crystal & theory & remark & vibrational thermal conductivity at 600 K in the Allen–Feldman model [W/mK] \\
\hline
a-B$_{0.44}$Ge$_{0.36}$Si$_{0.2}$O$_{1.78}$ & r²SCAN+rVV10 & a learned potential made the glass; this method failed its lab check; its conductivities tend to be low & 0.589 \\